MnSiPO in Pmc21
functional: r2SCAN
elastic stiffness constant C44: 50.9 GPa
elastic stiffness constant C55: 20.7 GPa
elastic stiffness constant C66: 18.5 GPa

TiWCu in P4/nmm
functional: r2SCAN
elastic stiffness constant C11: 321 GPa
elastic stiffness constant C12: 146 GPa
elastic stiffness constant C13: 127 GPa
elastic stiffness constant C33: 308 GPa
elastic stiffness constant C44: 81.9 GPa
elastic stiffness constant C66: 106 GPa

Ba2Cu2SeSF2 in P4mm
functional: r2SCAN
elastic stiffness constant C11: 112 GPa
elastic stiffness constant C12: 32.4 GPa
elastic stiffness constant C13: 49.1 GPa
elastic stiffness constant C33: 85.1 GPa
elastic stiffness constant C44: 32.2 GPa
elastic stiffness constant C66: 20.5 GPa

ordered In0.25Al0.75N in Cm
functional: r2SCAN
elastic stiffness constant C11: 330 GPa
elastic stiffness constant C12: 107 GPa
elastic stiffness constant C13: 125 GPa
elastic stiffness constant C22: 341 GPa
elastic stiffness constant C23: 119 GPa
elastic stiffness constant C33: 326 GPa

TiTa2Ge6 in C222
functional: r2SCAN
elastic stiffness constant C11: 302 GPa
elastic stiffness constant C12: 57.9 GPa
elastic stiffness constant C13: 67.4 GPa
elastic stiffness constant C22: 296 GPa
elastic stiffness constant C23: 75.0 GPa
elastic stiffness constant C33: 385 GPa

CaMn2(P2O7)2 in P1
functional: r2SCAN+U
elastic stiffness constant C24: 6.7 GPa
elastic stiffness constant C25: -2.5 GPa
elastic stiffness constant C26: 14.9 GPa
elastic stiffness constant C34: 3.7 GPa
elastic stiffness constant C35: 8.1 GPa
elastic stiffness constant C36: -1.8 GPa

CsCl-type LuPd in Pm-3m
functional: r2SCAN
elastic stiffness constant C11: 162 GPa
elastic stiffness constant C12: 84.4 GPa
elastic stiffness constant C44: 40.0 GPa

Mg5Rh6P in Immm
functional: r2SCAN
elastic stiffness constant C11: 244 GPa
elastic stiffness constant C12: 86.2 GPa
elastic stiffness constant C13: 87.3 GPa
elastic stiffness constant C22: 226 GPa
elastic stiffness constant C23: 97.5 GPa
elastic stiffness constant C33: 247 GPa

olivine-type MgMnGeO4
functional: r2SCAN+U
elastic stiffness constant C11: 167 GPa
elastic stiffness constant C12: 80.2 GPa
elastic stiffness constant C13: 73.0 GPa
elastic stiffness constant C22: 205 GPa
elastic stiffness constant C23: 78.7 GPa
elastic stiffness constant C33: 278 GPa

NiZn2In in Cmcm
functional: r2SCAN
elastic stiffness constant C44: 28.7 GPa
elastic stiffness constant C55: 42.7 GPa
elastic stiffness constant C66: 67.1 GPa

Ga4GeS7 in Pc
functional: r2SCAN
elastic stiffness constant C46: -0.6 GPa

Hf2AgN in Cmcm
functional: r2SCAN
elastic stiffness constant C44: 98.7 GPa
elastic stiffness constant C55: 101 GPa
elastic stiffness constant C66: 30.1 GPa